Task: estimate the r2SCAN result for Cd4HgSeTe4 in Imm2.
Answer: cell volume 680.0 Å³ and number of formula units Z 2

Q: What does r2SCAN give for MnIrPdAl in I-4m2?
A: The cell volume is 112.4 Å³ and the number of atoms in the cell is 8.